hexagonal Ir2CaBa3O9 (space group P63/mmc) was studied in r2SCAN meta-GGA, where its total magnetic moment equals 0.00 μB/formula unit.
Within r2SCAN meta-GGA, Ir2FeGa (space group Fm-3m) is found to have a total magnetic moment of 4.54 μB/formula unit.
Fe5Pt (space group Cmmm) was studied in v2-sregTM, where its total magnetic moment equals 14.03 μB/formula unit.
Within r2SCAN meta-GGA, orthorhombic MgBaF4 (space group Cmc21) is found to have a total magnetic moment of 0.00 μB/formula unit.
langasite-type HfGa5La3O14 was studied in HSE06 hybrid DFT, where its total magnetic moment equals 0.00 μB/formula unit.
Within r2SCAN meta-GGA, LaFeO3 (space group Pm-3m) (remark: another spin order may be lower) is found to have a total magnetic moment of 3.74 μB/formula unit.
Within r2SCAN meta-GGA, tetragonal NiCo2Si (space group P4/mmm) is found to have a total magnetic moment of 0.00 μB/formula unit.
triclinic WScCsO3F4 (space group P1) was studied in r2SCAN+rVV10, where its total magnetic moment equals 0.00 μB/formula unit.
monoclinic In2AsP (space group P2/m) was studied in r2SCAN+rVV10, where its total magnetic moment equals 0.00 μB/formula unit.
tetragonal Mn2TaHf (space group P4/mmm) was studied in optB86b-vdW, where its total magnetic moment equals 0.37 μB/formula unit.
CaMgNi4 (space group F-43m) was studied in r2SCAN meta-GGA, where its total magnetic moment equals 1.38 μB/formula unit.
tetragonal NbLaSr2N4 (space group P-421c) was studied in r2SCAN meta-GGA, where its total magnetic moment equals 0.00 μB/formula unit.
Within r2SCAN+U, CoHf2O5 (space group Cc) is found to have a total magnetic moment of 0.00 μB/formula unit.
Within DFT (PBEsol), tetragonal Rh4Fe (space group I4/m) (remark: not the ground state) is found to have a total magnetic moment of 3.07 μB/formula unit.
Within r2SCAN+rVV10, orthorhombic Sn2AgSe3 (space group Immm) is found to have a total magnetic moment of 0.00 μB/formula unit.
orthorhombic In6Ti5Hf (space group Immm) was studied in r2SCAN meta-GGA, where its total magnetic moment equals 0.00 μB/formula unit.
Within r2SCAN+rVV10, C10H24Cl4CuN4S2 (space group P-1) is found to have a total magnetic moment of 0.00 μB/formula unit.
tetragonal InPS4 (space group I-4) was studied in HSE06 hybrid DFT, where its total magnetic moment equals 0.00 μB/formula unit.
tetragonal CoKO2 (space group I-42d) was studied in r2SCAN meta-GGA, where its total magnetic moment equals 0.00 μB/formula unit.
orthorhombic SnGeMo2O8 (space group Imm2) was studied in HSE06 hybrid DFT (remark: not the ground state), where its total magnetic moment equals 4.00 μB/formula unit.
Within r2SCAN meta-GGA, orthorhombic Cu4CaP2 (space group Cmmm) is found to have a total magnetic moment of 0.00 μB/formula unit.
Within r2SCAN meta-GGA, trigonal Ru2LiCl6 (space group P-31m) is found to have a total magnetic moment of 1.00 μB/formula unit.
rhombohedral Hf3Li2Te7 (space group R3) was studied in r2SCAN+rVV10, where its total magnetic moment equals 0.00 μB/formula unit.
monoclinic UNaRb2Br6 (space group P21/c) was studied in r2SCAN+U, where its total magnetic moment equals 3.0 μB/formula unit.
Within r2SCAN meta-GGA, tetragonal ZnGeP2 (space group I-4) is found to have a total magnetic moment of 0.00 μB/formula unit.
cubic Ta3AlN6 (space group Ia-3) was studied in r2SCAN+rVV10, where its total magnetic moment equals 0.00 μB/formula unit.
orthorhombic Tc2Ba4Na2O11 (space group Amm2) was studied in r2SCAN meta-GGA, where its total magnetic moment equals 2.00 μB/formula unit.
Within r2SCAN meta-GGA, cubic InPt4Ac (space group F-43m) is found to have a total magnetic moment of 0.00 μB/formula unit.
tetragonal NiCo3Mn4 (space group P4/mmm) was studied in r2SCAN meta-GGA, where its total magnetic moment equals 17.10 μB/formula unit.
hexagonal Rh6RuB3 (space group P63mc) was studied in r2SCAN meta-GGA, where its total magnetic moment equals 0.00 μB/formula unit.
Mg2ZnSe2S (space group Cmc21) was studied in r2SCAN meta-GGA, where its total magnetic moment equals 0.00 μB/formula unit.
Within r2SCAN meta-GGA, tetragonal Ag3Ba2O4Br2 (space group I4/mmm) is found to have a total magnetic moment of 0.00 μB/formula unit.